Simulation summary

formula & space group & system & method & remark & energy of substitution [eV] \\
\hline
Mg$_{2}$Mo$_{3}$O$_{8}$ & P6$_{3}$mc & Cu atom occupying a Mg lattice site (6-fold site), 1 of 4 replaced & r²SCAN+rVV10 & doubtful: it includes the strain energy of another functional's geometry & 5.34 \\
Y2Cu7Al & P-4m2 & Fe substituting for Cu (site 2 of 5), 1 in 28 & MACE-MPA-0 (machine-learned potential) & - & 0.71 \\
TaPd6Bi & P4/mmm & Pt substituting for Pd (next to 8 Pd and 4 Ta), 1 in 24 & r²SCAN+SOC & doubtful: it includes the strain energy of another functional's geometry & -0.33 \\
Cs$_{3}$IrO$_{4}$ & I4/mmm & Pt atom occupying an Ir lattice site, 1 of 4 replaced & MACE-MPA-0+D3(BJ) (machine-learned potential) & - & 1.01 \\
Ba$_{2}$LaTaO$_{6}$ & R$\bar{3}$ & S atom occupying an O lattice site, 1 of 18 replaced & SevenNet-l3i5 (machine-learned potential) & - & 2.72 \\
Y$_{2}$Pd$_{2}$In & P4/mbm & Li atom occupying a Pd lattice site, 1 of 12 replaced & r2SCAN meta-GGA & - & 1.66 \\
Ga$_{7}$P$_{2}$As$_{4}$Sb & R3m & Si atom occupying a Ga lattice site (site 3 of 7), 1 of 21 replaced & MACE-MPA-0+D3(BJ) (machine-learned potential) & - & 0.47 \\
indium monobismuthide (InBi) & P4/nmm & Zr atom occupying an In lattice site, 1 of 16 replaced & PET-OMat-S (machine-learned potential) & - & 0.17 \\
Sc$_{5}$ZrAu$_{4}$ & P4/mmm & Ag atom occupying an Au lattice site (site 2 of 2), 1 of 16 replaced & DFT (PBEsol) & - & 0.97 \\
Zr$_{5}$AgIn$_{4}$ & P4/mmm & Cd atom occupying an In lattice site (site 1 of 2), 1 of 16 replaced & SevenNet-0 (machine-learned potential) & - & 0.30 \\
Pb$_{4}$Cd$_{3}$SeTe$_{6}$ & P$\bar{1}$ & Ga atom occupying a Cd lattice site (site 2 of 2), 1 of 6 replaced & r²SCAN+rVV10+SOC & doubtful: it includes the strain energy of another functional's geometry & 0.68 \\
YScCS & P63mc & N substituting for C, 1 in 8 & r²SCAN+D3(BJ)-ATM & - & -2.63 \\
YAlO3 & Pnma & Fe substituting for Al, 1 in 8 & HSE06 hybrid DFT & doubtful: two programs disagree under PBEsol & 3.82 \\
Zr4GaN2S & P-6m2 & Bi substituting for Zr (site 2 of 2), 1 in 16 & r²SCAN+SOC & doubtful & 3.55 \\
C & Fd-3m & Cl substituting for C, 1 in 54 & SCAN & doubtful: it includes the strain energy of another functional's geometry & 15.41 \\
In$_{2}$GaP$_{3}$ & P2$_{1}$ & Cd atom occupying an In lattice site (site 2 of 2), 1 of 8 replaced & mBEEF & doubtful: it includes the strain energy of another functional's geometry & 1.14 \\